{"formula": "C9H7AgN2", "sg": "#4", "case": "v_C, site at 0.43 0.62 0.99, multiplicity 2, Wyckoff letter a", "xc": "DD-RSH-CAM", "(0/2−) CTL above the VBM [eV]": 4.79, "(0/2−) CTL below the CBM [eV]": 0.22}
{"formula": "CaAl2SiO6", "sg": "#9", "case": "Mn_Al, site at 0.3 0.4 0.97, multiplicity 4, Wyckoff letter a", "xc": "HSE06", "remark": "further charges may be stable", "(1−/2−) CTL above the VBM [eV]": 6.44, "(1−/2−) CTL below the CBM [eV]": 0.21}
{"formula": "sodium erbium sulfide NaErS2", "sg": "#166", "case": "Mg_Na", "xc": "r²SCAN with HSE06 band edges", "remark": "further charges may be stable; 4f levels left out", "(1+/0) CTL above the VBM [eV]": 3.20, "(1+/0) CTL below the CBM [eV]": 0.05}
{"formula": "HoTaO4", "sg": "C2/c", "case": "F on O's site, site 8f at 0.16 0.29 0.66", "xc": "HSE06", "remark": "4f levels left out", "(1+/0) CTL above the VBM [eV]": 4.76, "(1+/0) CTL below the CBM [eV]": 0.96, "(0/1−) CTL above the VBM [eV]": 4.97, "(0/1−) CTL below the CBM [eV]": 0.74}
{"formula": "4H-SiC", "case": "Mg_i", "xc": "r²SCAN with HSE06 band edges", "remark": "further charges may be stable", "(2+/1+) CTL above the VBM [eV]": 2.95, "(2+/1+) CTL below the CBM [eV]": 0.19, "(1+/0) CTL below the CBM [eV]": 0.05}
{"formula": "beryllium cadmium tin arsenide BeCdSn2As4", "sg": "#82", "case": "v_Be", "xc": "r²SCAN+rVV10 with HSE06 band edges", "remark": "further charges may be stable", "(0/2−) CTL above the VBM [eV]": 0.17, "(0/2−) CTL below the CBM [eV]": 0.67}
{"formula": "monoclinic HfO2", "sg": "#14", "case": "Zr_Hf", "xc": "HSE06", "(0/1−) CTL above the VBM [eV]": 5.49, "(0/1−) CTL below the CBM [eV]": 0.23}
{"formula": "ordered Mg0.5Zn0.5Se", "sg": "#122", "case": "v_Zn", "xc": "r²SCAN+rVV10 with HSE06 band edges", "remark": "further charges may be stable", "(1−/2−) CTL above the VBM [eV]": 1.59, "(1−/2−) CTL below the CBM [eV]": 1.47}
{"formula": "Ge2SiO6", "sg": "#15", "case": "F_O, Wyck. 8f, x/a = 0.1, y/b = 0.17, z/c = 0.16", "xc": "r²SCAN with HSE06 band edges", "(1+/0) CTL above the VBM [eV]": 3.60, "(1+/0) CTL below the CBM [eV]": 2.30, "(0/1−) CTL above the VBM [eV]": 4.12, "(0/1−) CTL below the CBM [eV]": 1.78}
{"formula": "In3PO4", "sg": "#173", "case": "F_O, 6c site (0.13, 0.55, 0.62)", "xc": "r²SCAN with HSE06 band edges", "(1+/1−) CTL above the VBM [eV]": 0.59, "(1+/1−) CTL below the CBM [eV]": 0.59}
{"formula": "CdAsP", "sg": "I212121", "case": "O on P's site", "xc": "HSE06", "(1+/0) CTL above the VBM [eV]": 1.13, "(1+/0) CTL below the CBM [eV]": 0.01}
{"formula": "amorphous Si2N2O", "case": "In on Si's site, mean over sites", "xc": "HSE06", "remark": "this method failed its lab check in oxides; a learned potential made the glass; the carrier often lies away from the defect", "(1−/2−) CTL above the VBM [eV]": 4.37, "(1−/2−) CTL below the CBM [eV]": 0.32}
{"formula": "cesium praseodymium sulfide CsPrS2", "sg": "#166", "case": "Pr_Cs", "xc": "r²SCAN+rVV10 with HSE06 band edges", "remark": "further charges may be stable; 4f levels left out", "(2+/1+) CTL above the VBM [eV]": 2.51, "(2+/1+) CTL below the CBM [eV]": 0.50}
{"formula": "russellite Bi2WO6", "case": "W_i", "xc": "HSE06", "(6+/4+) CTL above the VBM [eV]": 2.42, "(6+/4+) CTL below the CBM [eV]": 0.93, "(4+/2+) CTL above the VBM [eV]": 2.82, "(4+/2+) CTL below the CBM [eV]": 0.54}
{"formula": "ordered Hf0.5Zr0.5O2", "sg": "#7", "case": "(O_i–O_i) defect complex, ordered alloy phase", "xc": "PBE0", "remark": "the host may rearrange around O_i–O_i(+4); O_i–O_i(+4) may not be converged", "(4+/2+) CTL above the VBM [eV]": 1.21}
{"formula": "CuAlTeSe", "sg": "#9", "case": "F_Se", "xc": "r²SCAN with HSE06 band edges", "remark": "further charges may be stable", "(1+/1−) CTL above the VBM [eV]": 1.35, "(1+/1−) CTL below the CBM [eV]": 0.81}